{"formula": "CoTiGe", "sg": "P-6m2, no. 187", "xc": "PBEsol", "total magnetization per formula unit [μB]": 0.26}